crystal & space group & method & remark & result \\
\hline
Cs2PdAs2 (cesium palladium arsenide) & Cmcm, No. 63 & r2SCAN & - & cell volume 688.2 Å³; number of formula units Z 4 \\
NiPd6InTe (nickel palladium indium telluride) & C2/m, No. 12 & r2SCAN & - & unit-cell volume (Z = 4) 578.9 Å³; volume per atom 16.08 Å³ \\
Li4MnCr3O8 (lithium manganese chromium oxide) & C2/m, No. 12 & r2SCAN+U & - & cell volume V 282.6 Å³; number of atoms in the cell 32 \\
Y2AgSe (yttrium silver selenide) & Cmcm, No. 63 & r2SCAN & - & cell volume (16 atoms) 392.5 Å³; volume per atom 24.53 Å³ \\
Sr4Cu6F19 (strontium copper fluoride) & I23, No. 197 & r2SCAN & - & unit cell volume 738.9 Å³; number of atoms in the cell 58 \\
YCuP (yttrium copper phosphide) & P6_3/mmc, No. 194 & r2SCAN & - & volume of the unit cell (Z = 2) 104.9 Å³ \\
tetragonal Mo5Si3 & I4/mcm & rev-vdW-DF2 & - & unit cell volume 457.3 Å³; number of atoms in the cell 32 \\
ZnGaBS4 & I-4 & HSE06 & - & cell volume V (14 atoms) 253.1 Å³ \\
BaCdO2 (barium cadmium oxide) & Pnma, No. 62 & r2SCAN & - & volume of the conventional unit cell (Z = 4) 270.7 Å³; volume per atom 16.92 Å³ \\
Zr-Co-Ni compound Zr2Co3Ni & R-3m, No. 166 & r2SCAN+rVV10 & - & volume of the conventional unit cell (hexagonal axes, 18 atoms) 239.5 Å³ \\
AlGaAsSb & Pmm2, No. 25 & PBE & - & unit cell volume 107.2 Å³; number of formula units Z 1; volume per atom 26.79 Å³ \\
Pb2HfSnO6 (lead hafnium tin oxide) & Pmm2, No. 25 & vdW-DF-cx & - & unit cell volume 141.9 Å³; number of atoms in the cell 10 \\
PtMoS4 (platinum molybdenum sulfide) & P-3m1, No. 164 & GFN1-xTB (tight binding) & doubtful: it relaxed to a cell whose proportions differ from the given one's by over 8% & volume of the unit cell 104.6 Å³; number of formula units Z 1; volume per atom 17.43 Å³ \\
NaCaB5O6(OH)6·5H2O & P-1 & BLYP & - & unit cell volume 729.6 Å³; number of formula units Z 2 \\
diiron arsenide & P4/nmm, No. 129 & r2SCAN & - & unit-cell volume 83.88 Å³; number of formula units Z 2 \\
V-Rh-Ni compound VRhNi2 & P4/mmm, No. 123 & r2SCAN & - & unit-cell volume (4 atoms) 47.13 Å³ \\
calcium selenogallate & P-42m, No. 111 & TM & - & unit cell volume 199.3 Å³; number of formula units Z 1; volume per atom 28.47 Å³ \\
AlSi4P & P3m1, No. 156 & r2SCAN+rVV10 & - & volume of the conventional unit cell (6 atoms) 121.9 Å³ \\
WMo3N4 & Fmm2 & PET-MAD-S 1.6 (machine-learned potential) & - & volume of the conventional unit cell (32 atoms) 323.0 Å³ \\
Sr8RuRhO12 (strontium ruthenium rhodium oxide) & R-3, No. 148 & MACE-MPA-0 (machine-learned potential) & - & unit cell volume (hexagonal axes, Z = 3) 1003 Å³ \\
Sc-Co-Ru-Ni compound Sc6CoRu3Ni2 & I4mm, No. 107 & r2SCAN & doubtful: a missing or small moment may come from starting with too little spin, or none & unit cell volume 380.6 Å³; number of atoms in the cell 24 \\
Rh-Ga compound Rh4Ga13 & C2/m, No. 12 & r2SCAN & - & unit-cell volume (102 atoms) 1613 Å³ \\
In2PSb & P3m1, No. 156 & PBEsol & - & cell volume V (4 atoms) 119.2 Å³; volume per atom 29.80 Å³ \\
boron phosphide & P6_3/mmc, No. 194 & r2SCAN+rVV10 & - & volume of the unit cell (Z = 2) 64.79 Å³ \\
Ca-Cu-Zn compound CaCu2Zn3 & P6/mmm, No. 191 & PET-OMAD-S (machine-learned potential) & - & unit-cell volume (Z = 1) 93.93 Å³ \\
Fe2TcCl8 (iron technetium chloride) & C2/m, No. 12 & r2SCAN+U+rVV10 & - & unit cell volume (22 atoms) 551.1 Å³ \\
Tl2CaPtO6 (thallium calcium platinum oxide) & P2_1/c, No. 14 & r2SCAN & - & conventional cell volume 260.0 Å³; number of formula units Z 2; volume per atom 13.00 Å³ \\
Zr3CO4 & P21/m & r2SCAN+rVV10 & - & unit cell volume 574.1 Å³; number of formula units Z 6; volume per atom 11.96 Å³ \\
Ga2TeS & R-3m, No. 166 & LDA & - & unit cell volume (hexagonal axes) 249.5 Å³; number of atoms in the cell 12; volume per atom 20.79 Å³ \\
Eu2Pd4As3 (europium palladium arsenide) & I-4m2, No. 119 & r2SCAN & - & unit cell volume 364.3 Å³; number of atoms in the cell 18 \\
La3Sn2Si (lanthanum tin silicide) & Pnma, No. 62 & r2SCAN & - & cell volume (Z = 4) 722.2 Å³ \\
CuNaFrPo2 & I-4m2, No. 119 & OFR2 & - & volume of the conventional unit cell 330.3 Å³; number of atoms in the cell 10; volume per atom 33.03 Å³ \\